First-principles data

We ran r²SCAN on Ti2Ni2GaSb (titanium nickel gallium antimonide) (I-42d, No. 122) and found that its mean Bader atomic volume of titanium is 10.8 Å3, its mean Bader atomic volume of nickel is 16.4 Å3, its mean Bader atomic volume of gallium is 17.8 Å3 and its mean Bader atomic volume of antimony is 24.1 Å3.
We ran HSE on disilver dimolybdate (P-1, No. 2) and found that its electronic contribution to the dielectric constant is 4.76, its real part of the refractive index is 2.18, its optical birefringence is 0.187, its sub-bandgap reflectance is 0.138 and its electronic contribution to the polarizability is 19.4 Å³ per formula unit.
When C14H14MnN2O5S2 (C2/c) is calculated with r²SCAN+rVV10, the net magnetic moment μ is 0.13 μB/atom.
When a F-for-O substitution (FO) in ordered Sr0.5Ca0.5O (I41/amd, No. 141) (in the growth regime where the defect forms most readily) is calculated with r²SCAN with HSE06 band edges (remark: further charges may be stable), the formation energy ΔEf with the Fermi level at the center of the bandgap is -1.00 eV.
When yttrium dititanate (P21, No. 4) is calculated with r²SCAN, the average QTAIM charge of Y is 2.27 e, the average QTAIM charge of Ti is 2.31 e and the average QTAIM charge of O is -1.31 e.
We ran r²SCAN on Sc4Al3 (P6/mmm) and found that its density of states at the Fermi energy is 1.06 per eV per atom.
When MoTcO5 (C2) is calculated with r²SCAN+U, by a search for non-collinear orders, the net magnetisation with non-collinear spins allowed is 0.00 μB per formula unit.
When BiScO3 (C2/c) is calculated with DD-RSH-CAM with spin-orbit coupling, the calculated excess of the smallest direct bandgap over the fundamental bandgap at the DD-RSH-CAM level is 0.16 eV.
When Cr8Ir intermetallic (I4/mmm, No. 139) (-1.5% axial strain in the [001] direction) is calculated with r²SCAN, the cell volume per atom is 11.6 A^3/atom.
When LaU2O6 (lanthanum uranium oxide) (P21, No. 4) is calculated with r²SCAN+U, the total spin magnetic moment with spin-orbit coupling is 2.83 μB per formula unit.
When YRhP (yttrium rhodium phosphide) (P-6m2, No. 187) is calculated with r²SCAN, the interband ε2 at 3 eV is 4.3 and the interband ε2 at 5 eV is 9.2.
When ZnAl2GeN4 (Pm, No. 6) is calculated with PET-MAD-S 1.6+D3(BJ) (machine-learned potential), the E_form is -1.02 eV atom⁻¹.
We ran r²SCAN+SOC on Ni (Fm-3m) and found that its net magnetic moment μ is 0.72 μB/atom. In experiments on Ni (Fm-3m), the saturation moment per atom is 0.6 μB (bulk).
We ran r²SCAN on Sr2Zn5Sn3 intermetallic (Ibam, No. 72) and found that its Zn 3d orbital occupancy per atom is 10, its occupied Zn 3d band center relative to the Fermi level is -7.64 eV, its Sn 5s orbital occupancy per atom is 1.7, its occupied Sn 5s band center relative to the Fermi level is -7.63 eV, its Sn 5p orbital occupancy per atom is 4.0 and its occupied Sn 5p band center relative to the Fermi level is -2.67 eV.
When Y2RhAuIn4 intermetallic (Amm2, No. 38) is calculated with r²SCAN, the calculated energy band gap is 0.00 eV.
We ran r²SCAN on an Ag-for-Cu substitution (AgCu) (next to 2 Co, 6 Cu and 6 Ti) in Ti4CoCu3 intermetallic (P4mm, No. 99) (1 out of 12) and found that its DOS within ~0.4 eV of EF is 0.847 states/eV per atom.